With HSE06, we obtain for a vacancy–F defect pair (V_Ti–F_O) in anatase titanium dioxide (remark: shallow levels aren't counted) a lower limit of the stable charge-state range of -3 e.
Calculations on a S–Ca defect pair (S_O–Ca_Hf) in monoclinic hafnium oxide (P2₁/c) with HSE06 (remark: shallow levels aren't counted) yield a lower limit of the stable charge-state range of -2 e.